First-principles data

Ta5VSb2 (tantalum vanadium antimonide) in P-4m2 was studied in r2SCAN, where its nearest-neighbour Ta–V distance equals 2.59 Å, its Ta–Ta nearest-neighbor distance equals 2.62 Å and its nearest-neighbour Ta–Sb distance equals 2.88 Å.

Se substituting for S (site 2 of 4) in NbW3S4Te4 in Pm (1 in 8) was studied in HSE12s, where its density of states N(E) averaged over approximately E_F ± 0.4 eV equals 0.273 states/eV per atom.

Within r2SCAN, Ni6PtSb (nickel platinum antimonide) in P-6m2 is found to have a 5p-projected electron count per Sb site in the occupied bands of 3.6 and a centre of gravity of the occupied Sb 5p states with respect to the Fermi energy of -5.39 eV.

Pd7O8 (palladium oxide) in Pm-3 was studied in r2SCAN, where its interband imaginary permittivity ε″ at 3 eV equals 8.8 and its interband imaginary permittivity ε″ at 5 eV equals 2.9.

trirutile MgSb2O6(001) covered by fcc Pd(111) was studied in r²SCAN+rVV10 (remark: this method failed a lab check: work of separation), where its W_sep equals 2.21 J/m2.

A (001) slab of Zr2Co2Zn intermetallic in P4/mbm was studied in r2SCAN, where its surface energy γ equals 1.81 J/m2.

Interstitial O in SrBi6O4(PO4)4 in P-1 was studied in r²SCAN with HSE06 band edges, where its E_ZPL (hole capture, initial charge -1) equals 2.60 eV and its relaxation energy for hole capture in charge state -1 equals 2.80 eV.

Holes in Ba4Bi3SbO12 in C2/m was studied in r²SCAN + spin-orbit coupling (remark: The undoped crystal's own electrons and holes change the coefficient by 10 μV/K or more up to 10¹⁸ per cm³ at 900 K, and the second set's often at heavier doping and lower temperature too. Those values hang on the gap, and on giving electrons and holes the same relaxation time. r2SCAN usually makes a gap too narrow. HSE06 gives these bands a gap of 1.33 eV), where its thermopower at 300 K for a doping level of 1e+18 cm⁻³ equals 625 μV K⁻¹, its thermopower at 300 K for a doping level of 1e+19 cm⁻³ equals 427 μV K⁻¹, its thermopower at 300 K for a doping level of 1e+20 cm⁻³ equals 232 μV K⁻¹ and its thermopower at 300 K for a doping level of 1e+21 cm⁻³ equals 67 μV K⁻¹.

Within mBEEF, Hf6In2N (hafnium indium nitride) in P-3m1 is found to have a volume per atom of 19.0 Å3/atom.

Cu6SnWS8 (copper tin tungsten sulfide) in F-43m (600 K) was studied in r2SCAN, where its wavenumber below which vibrational modes carry 50% of the heat current equals 34 1/cm and its wavenumber below which vibrational modes carry 90% of the heat current equals 60 1/cm.

Within LDA, VMoIrCu intermetallic in Pmmm is found to have a density of states N(E) averaged over approximately E_F ± 0.2 eV of 0.668 states/eV per atom and a Fermi-surface average of v_F of 4.303 10⁵ m/s.

TiTe4 (titanium telluride) in P4/mcc was studied in r²SCAN+rVV10, where its surface energy of the most stable facet and termination equals 0.30 J/m2.

Within r2SCAN, Ba6 F1 O5 in C2/m (300 K) (remark: metallic, and in good metals electrons carry most of the heat; the lattice part leaves out scattering by electrons, so may be too high) is found to have a κ_L of 3.6 W/mK, a lattice contribution to thermal conductivity in the isotopically pure limit of 3.6 W/mK, a phonon thermal conductivity for a grain size of 100 nm of 2.3 W/mK, a lattice thermal diffusivity (D_lat) of 2.0 mm²/s, a volumetric heat capacity at constant volume of 1.84 MJ/(m³ K) and an anharmonic phonon linewidth as a percentage of phonon frequency (weighted by heat capacity) of 5.6.

Within r2SCAN, B2 Ba2 Cu1 O6 in C2/m is found to have a valence-band separation E_v1 − E_v2 within the VBM spin channel of 0.19 eV.

Ac2SeS2 in P-3m1 was studied in r²SCAN+rVV10, where its in-plane (ab) hole effective mass equals 0.95 m₀ and its hole effective mass along c equals 0.46 m₀.

Within r2SCAN, CaGd2O4 (calcium gadolinium oxide) in Cmcm is found to have an elastic stiffness constant C44 of 72.0 GPa, an elastic stiffness constant C55 of 4.8 GPa and an elastic stiffness constant C66 of 41.5 GPa.

Within r²SCAN+rVV10, HfSe3 (hafnium selenide) in P21/m is found to have a sliding energy barrier of 2.73 meV Å⁻² and an energy barrier for interlayer sliding at the more resistant gap if two exist of 2.73 meV Å⁻².

Within r2SCAN, Ru5IrGa6 intermetallic in Immm is found to have an average volume of ruthenium atoms by Bader partitioning of 16.1 Å³, an average volume of iridium atoms by Bader partitioning of 18.4 Å³ and an average volume of gallium atoms by Bader partitioning of 10.6 Å³.

Within HSE06, K3Nd3PaS8 (potassium neodymium protactinium sulfide) in R-3m (remark: 4f levels left out) is found to have a calculated band gap of 1.66 eV.

AlRhF6 in R-3 was studied in MVS (remark: doubtful), where its orientationally averaged effective hole mass (harmonic average) equals 6.143 m₀.

Within r2SCAN, ordered Cu3Ta0.5Nb0.5S4 in P-4m2 is found to have a dω/dP of the highest-frequency phonon of 0.9 cm-1/GPa, a Grüneisen constant of the highest-frequency vibration of 0.09, a minimum mode Grüneisen parameter γ_min (ω ≥ 50 cm-1) of -0.06 and a bulk modulus of 43 GPa.

Within r2SCAN, Y2InAlC in P4/mmm is found to have a width of the energy range where the principal components of Re ε differ in sign of 0.00 eV and an average imaginary part of the interband relative permittivity (800–2500 nm) of 26.

VRhIr2 in Cmcm was studied in r2SCAN, where its interband imaginary permittivity ε″ at 3 eV equals 33 and its interband imaginary permittivity ε″ at 5 eV equals 9.6.

Within r2SCAN, CeNiZn intermetallic in P-62m (remark: metallic, and in good metals electrons carry most of the heat) is found to have a K/G of 2.77, a v_l of 3.97 km/s, a speed of sound (transverse waves) of 1.96 km/s, a Debye-averaged speed of sound of 2.20 km/s, a Debye temp. of 250 K and a minimum lattice contribution to the thermal conductivity of 0.64 W/mK.